DFT results

ordered Hg0.2Zn0.8S0.6Se0.4 (space group R3m) by PBEsol → a-axis lattice constant 3.916 angstrom, lattice parameter c 48.83 angstrom, mass density 5.502 g cm⁻³, mean nearest-neighbor separation 2.372 angstrom
GaTl2LiF6 (space group Fm-3m) by PBE → magnetic moment per atom 0.00 μB/atom
SrSbSe3 (space group R-3), 2D slab, N = 2 layers by PET-OMat-S+D3(BJ) (machine-learned potential) → cleavage energy E_cl 0.28 J/m²
KBS3 (space group P2_1/c) by r2SCAN → cell volume per atom 22.6 A^3/atom